Simulation summary

cubic ZrRuTe (space group F-43m) by revTPSS -> magnetic moment 0.00 μB/formula unit
CaB12 (space group Fm-3m) by r2SCAN+rVV10 -> magnetic moment 0.00 μB/formula unit
monoclinic SrCa(CO3)2 (space group P21/c) by r²SCAN -> magnetic moment 0.00 μB/formula unit
hexagonal Ni7Ge (space group P-6m2) by HISS (remark: doubtful: the cell isn't fully relaxed) -> magnetic moment 6.10 μB/formula unit
P4S13 (space group P1) by PBE+D3 -> magnetic moment 0.00 μB/formula unit
tetragonal Zn2AuAlSe4 (space group I-4) by r²SCAN -> magnetic moment 0.00 μB/formula unit
cubic RbK2MnH6 (space group Fm-3m) by r²SCAN -> magnetic moment 0.00 μB/formula unit
hexagonal MoRu3Co2 (space group P-6m2) by LDA (remark: another spin order may be lower) -> magnetic moment 2.21 μB/formula unit
tetragonal PtNi2Co3 (space group P4/mmm) by BEEF-vdW (remark: another spin order may be lower) -> magnetic moment 6.96 μB/formula unit
tetragonal La2SbN (space group P4/nmm) by r²SCAN -> magnetic moment 0.00 μB/formula unit
trigonal Al5Si4C4N5 (space group P3m1) by r2SCAN+rVV10 -> magnetic moment 0.00 μB/formula unit
FeCo2Pt (space group I-4m2) by HSE -> magnetic moment 7.31 μB/formula unit
rhombohedral Ga3Ge3RuSi2AsO8 (space group R3) by r²SCAN -> magnetic moment 0.00 μB/formula unit
EuPt4B (space group P6/mmm) by r²SCAN -> magnetic moment 6.69 μB/formula unit
trigonal ReOs3B2 (space group P3m1) by r²SCAN -> magnetic moment 0.00 μB/formula unit
In7Si (space group Im-3m) by r²SCAN -> magnetic moment 0.00 μB/formula unit
monoclinic Ba3PaPu2O9 (space group C2/m) by r2SCAN+U -> magnetic moment 0.00 μB/formula unit
Mn2FeZn (space group P4/mmm) by r²SCAN (remark: doubtful: the cell isn't fully relaxed) -> magnetic moment 9.19 μB/formula unit
trigonal Ti3V2S2Se8 (space group P3m1) by LDA (remark: another spin order may be lower) -> magnetic moment 1.21 μB/formula unit
rhombohedral Zr3B4S (space group R-3m) by GGA-PBE -> magnetic moment 0.00 μB/formula unit
WC-type VC by WC (remark: another spin order may be lower) -> magnetic moment 0.55 μB/formula unit
LiGeBr3 (space group R3c) by r²SCAN -> magnetic moment 0.00 μB/formula unit
tetragonal MnPt8 (space group I4/mmm) by PBEsol+SOC -> magnetic moment 4.47 μB/formula unit
triclinic Bi8MoAs7S24 (space group P1) by r2SCAN+rVV10 -> magnetic moment 0.00 μB/formula unit
Ti4CO5 (space group C2/m) by r2SCAN+U -> magnetic moment 0.00 μB/formula unit
monoclinic LaV2O6 (space group C2/m) by GGA-PBEsol (remark: another spin order may be lower) -> magnetic moment 1.00 μB/formula unit
monoclinic Au2InTe3 (space group Cc) by r2SCAN+rVV10 -> magnetic moment 0.00 μB/formula unit
B2 ScZn by GGA-PBE -> magnetic moment 0.00 μB/formula unit
GeTcO4 (space group Cmcm) by r²SCAN -> magnetic moment 0.00 μB/formula unit
monoclinic HoAu3 (space group C2/m) by r²SCAN (remark: 4f moments left out) -> magnetic moment 0.00 μB/formula unit
cubic MnFe2Ge (space group Fm-3m) by GGA-PBEsol (remark: not the ground state) -> magnetic moment 3.04 μB/formula unit
orthorhombic TlCeZnTe3 (space group Cmcm) by r2SCAN+rVV10 -> magnetic moment 0.00 μB/formula unit